Calculated properties

r2SCAN, harmonic run on ZrNb₇ (Im3̄m) finished: r2SCAN frequency of the lowest optical mode at Γ (negative values denote imaginary frequencies) = 107 cm⁻¹, max. phonon frequency at q = 0 (r2SCAN, without NAC) = 211 cm⁻¹, minimum r2SCAN phonon frequency at cell-doubling zone-boundary points (negative if imaginary) = 58 cm⁻¹, frequency of the most unstable phonon mode from r2SCAN (negative, or 0 if all modes are stable) = 0 cm⁻¹, highest phonon frequency calculated with r2SCAN = 211 cm⁻¹, centre of gravity of the r²SCAN vibrational density of states = 128 cm⁻¹
harmonic phonons (r2SCAN, with PBEsol+U's Born charges) run on BaLaMgRuO₆ (I4̄) finished: r2SCAN frequency of the lowest optical mode at Γ (negative values denote imaginary frequencies) = -44 cm⁻¹, max. phonon frequency at q = 0 (r2SCAN, without NAC) = 728 cm⁻¹, minimum r2SCAN phonon frequency at cell-doubling zone-boundary points (negative if imaginary) = 44 cm⁻¹, frequency of the most unstable phonon mode from r2SCAN (negative, or 0 if all modes are stable) = -44 cm⁻¹, highest phonon frequency calculated with r2SCAN = 728 cm⁻¹